- CsAlH<sub>5</sub>As<sub>3</sub>O<sub>12</sub> (space group Cc): r2SCAN meta-GGA unit cell volume (Z = 4) 1035 Å³